DFT results

Task: estimate the r2SCAN with spin–orbit coupling result for mobile electrons in barium tetrathiophosphate (P-3m1).
Answer: peak relaxation-time-normalized power factor at 300 K with S at least 100 μV K⁻¹ in absolute value 3.4 ×10¹⁰ W/(m K² s)

Task: estimate the r2SCAN+rVV10 result for Ge2IBr3 (C2/m).
Answer: theoretical band gap 2.26 eV

Q: What does r2SCAN give for Zr4PN3 (P63/mmc)?
A: The principal EFG component Vzz at the P site is -0.08 ×10²¹ V/m² and the EFG asymmetry (P) is 0.00.

Task: estimate the MS-B86bl result for Hg2PoTe (P4/mmm) (+3% uniaxial strain along [110]) (remark: doubtful).
Answer: strain-induced change in total energy 5.842 meV/atom